Calculated properties

compound, symmetry, case, method, result
monoclinic AgBOF₂, "P2₁/c, No. 14", -, DFT-r2SCAN, energy above the convex hull 0.0 meV atom⁻¹; cohesive energy per atom 4.93 eV atom⁻¹; density 4.92 g/cm3
orthorhombic ZnCaBaTe₃, "Cmcm, No. 63", CB electrons, HSE06+SOC, maximum power factor divided by relaxation time at 300 K 3.9 ×10¹⁰ W/(m K² s); maximum power factor divided by relaxation time at 600 K 12 ×10¹⁰ W/(m K² s); maximum power factor divided by relaxation time at 900 K 22 ×10¹⁰ W/(m K² s)
triclinic AgCsSb₂Cl₈, "P1̄, No. 2", 121Sb Mössbauer spectrum, r²SCAN+rVV10, Sb IS vs. InSb -6.62 mm/s; electric quadrupole interaction parameter eQV_zz for antimony 9.57 mm/s; Vzz(Sb) -21.8 ×10²¹ V/m²; quadrupole asymmetry parameter for antimony 0.41
monoclinic ULiCl₆, "C2, No. 5", -, DFT-HSE06, computed E_gap 3.52 eV
Sr2Ta2O7, Cmc21, -, DFT-r2SCAN, average Bader volume per Sr atom 16.7 Å³; average Bader volume per Ta atom 9.1 Å³; average Bader volume per O atom 14.6 Å³
trigonal ordered ZnS₀.₂₅Te₀.₇₅, "P3m1, No. 156", -, DFT-PBEsol, conduction-band effective mass 0.12 m_0
orthorhombic W₆V₅Ti, "Immm, No. 71", -, DFT-r2SCAN, plasma energy 6.34 eV; Fermi-surface rms average of vF 4.86 ×10⁵ m/s; ρ0 × λ 6.63 ×10⁻¹⁶ Ω m²; lowest plasma frequency ωp 5.80 eV; Drude plasma energy (maximum over directions) 7.26 eV; best-axis ρλ 5.22 ×10⁻¹⁶ Ω m²
hexagonal FeZr₅Sb₃, "P6₃/mcm, No. 193", "(101̄1) facet, terminated by Zr over Fe (out of ZrFe) and Sb", DFT-r2SCAN, WF 3.65 eV
orthorhombic ordered PbSe₀.₂₅S₀.₇₅, "Cmmm, No. 65", -, DFT-r2SCAN, V/N 27.4 Å3/atom
cubic InCuPdMg, "F4̄3m, No. 216", -, DFT-r2SCAN, rigidity modulus 36.9 GPa; Young's modulus (Y) 99.5 GPa; Poisson's ratio (μ) 0.35; density 7.93 g/cm3; bulk modulus B 108 GPa; elastic anisotropy index Aᵁ 3.5
monoclinic Pd₂BaSi₂, "C2/m, No. 12", -, DFT-r2SCAN, bare intraband plasma frequency ħω_p 3.67 eV; lowest bare plasma energy over all polarisations 3.47 eV; energy of the lowest-lying plasmon 11.72 eV; quasi-static Q_LSPR (−ε1/ε2) at 633 nm 0.05; opaque-surface solar absorptance α_sol 53 %; luminous transmittance T_lum for a 10 nm thin film 35 %
tetragonal Ir₅RuLa₈, "I4̄, No. 82", -, DFT-r2SCAN, Ir 5d electron count per atom (filled states) 8.1; EF-referenced center of mass of the occupied Ir 5d partial DOS -2.26 eV
tetragonal TaEuNaKO₅, "P4/nmm, No. 129", 151Eu Mössbauer spectrum, DFT-r2SCAN, Eu IS vs. EuF₃ 0.3 mm/s
monoclinic HfCu₂Te₃, "C2/m, No. 12", Nb(Hf) defect, r²SCAN with HSE06 band edges, number of unpaired electrons (q = +1) 0.00; number of unpaired electrons (q = 0) 1
tetragonal NiW₂B₂, "P4/mbm, No. 127", -, DFT-r2SCAN, ρλ figure of merit along the worst transport axis 13.4 ×10⁻¹⁶ Ω m²
SrAl12O19, P63/mmc, "neutral Al vacancy, site 12k at 0.17 0.34 0.11, Al-rich", DFT-r2SCAN, formation energy before geometry optimization 13.45 eV
triclinic Na₂Co(SeO₄)₂·2H₂O, "P1̄, No. 2", -, r²SCAN+U, "RMS atomic displacement (O, a axis, 298 K) 0.117 Å; b-axis RMS displacement of O at 298 K 0.120 Å; rms thermal displacement of O atoms parallel to c at 298 K 0.117 Å"
Y4Au3Al, Pmm2, -, DFT-r2SCAN, g(EF) 0.73 per eV per atom
C14H11NO, P21, -, r²SCAN+rVV10, magnitude of the N quadrupole coupling constant 2.04 MHz; highest ν_NQR(N) 1.87 MHz
Bi2Mo3O12, P21/c, holes, r²SCAN+SOC, thermopower at 300 K for a doping level of 1e+18 cm⁻³ 613 uV/K; thermopower at 300 K for a doping level of 1e+19 cm⁻³ 415 uV/K; thermopower at 300 K for a doping level of 1e+20 cm⁻³ 222 uV/K; thermopower at 300 K for a doping level of 1e+21 cm⁻³ 70 uV/K
rhombohedral U₃YK₄S₈, "R3̄m, No. 166", -, r²SCAN+rVV10, energy above the convex hull 2 meV atom⁻¹; cohesive energy per atom 5.05 eV atom⁻¹; density 4.77 g/cm3; formation energy with SOC -1.862 eV atom⁻¹
CrB-type AlHf, "Cmcm, No. 63", (021) facet, DFT-r2SCAN, E_surf 1.98 J m-2
trigonal NpLi₂N₂, "P3̄m1, No. 164", -, DFT-r2SCAN, energy above the convex hull 0.0 meV atom⁻¹; cohesive energy per atom 4.52 eV atom⁻¹; density 7.93 g/cm3; formation energy with SOC -1.119 eV atom⁻¹
orthorhombic ZnCeRbSe₃, "Cmcm, No. 63", -, r²SCAN+rVV10 shifted to the HSE06 gap, RI (long-wavelength limit) 2.10; high-frequency dielectric constant 4.43; index of refraction at 589 nm 2.17; long-wavelength refractive-index anisotropy 0.102; birefringence Δn at 589 nm 0.119; Vd 24